First-principles data

[r²SCAN+U] MgV3O7 [Pnma]: formation energy relative to the convex hull = 30 meV/atom, density = 3.65 g/cm^3
[r²SCAN] U2Tc3Si5 [P4/mnc] (remark: metallic, and in good metals electrons carry most of the heat): bulk modulus divided by modulus of rigidity = 2.14, longitudinal elastic wave velocity (v_l) = 5.36 km s⁻¹, transverse wave speed c_T = 2.88 km s⁻¹, average acoustic velocity = 3.21 km s⁻¹, T_D = 376 K, minimum lattice thermal conductivity κ_min = 0.96 W/m-K
[r²SCAN+D3(BJ)] BiSeBr [#186], +2.25% biaxial strain in the (0001) plane: min. optical phonon freq. at Γ (imag. as negative) = 18.66 cm^-1
[r²SCAN] GaIn2ScN4 [#12], -1.5% biaxial strain in the (010) plane: static dielectric constant κ = 50
[r²SCAN+rVV10] YRbSeS [#186]: m* of holes parallel to the (001) plane = 0.67 mₑ
[r²SCAN] GaIr2Sr2Si [#99]: Ir–Si nearest-neighbor distance = 2.39 Å, Ir–Ga nearest-neighbor distance = 2.54 Å, Sr–Ga nearest-neighbor distance = 3.19 Å, Sr–Ir nearest-neighbor distance = 3.19 Å
[r²SCAN] ScLa3 [#12]: mean atomic volume = 34 Å^3/atom
[r²SCAN+rVV10] CdTe [P6422]: ΔE_f = -0.4 eV/atom [expt.: CdTe (zincblende, F-43m): formation enthalpy = -100 kJ/mol]
[r²SCAN] Zr8Co2FeNi [P422]: ΔE_f = -0.2 eV/atom
[r²SCAN] CuSe2 contact on GaN(0001): γ_int = 0.85 J/m2
[r²SCAN] RhNiY2 [#11]: CIE L* = 81, a* coordinate in CIELAB color space = 0.00, CIELAB yellow-blue coordinate b* = 3, C* = 3
[r²SCAN] FeMnCrSb [#216]: ΔE_f = 0.1 eV/atom
[r²SCAN] Mo5VSi2 [#115]: interband ε_2 at 3 eV = 26, interband ε_2 at 5 eV = 11
[GAM] CsK2OCl [P4/mbm]: calculated E_gap = 0.5 eV
[HSE06+D3(BJ)] InBi3S6 [#166], R-3m order with 17% unlike pairs (remark: doubtful: it includes the strain energy of another functional's geometry): total-energy difference E − E(ordered R3m) = 2.277 meV/atom
[r²SCAN + SOC] CuBaP [#194] (remark: The undoped crystal's own electrons and holes change the coefficient by 10 μV/K or more up to 10²⁰ per cm³ at 300 K, up to 10²¹ at 600 K and up to 10²¹ at 900 K, and the second set's often at heavier doping and lower temperature too. Those values, of which some even have their sign reversed, hang on the overlap, and on giving electrons and holes the same relaxation time. r2SCAN can close a real gap. HSE06 gives these bands no gap): intrinsic carrier concentration at 300 K = 2.7e+20 per cm³, intrinsic carrier concentration at 600 K = 3.1e+20 per cm³, intrinsic carrier concentration at 900 K = 3.7e+20 per cm³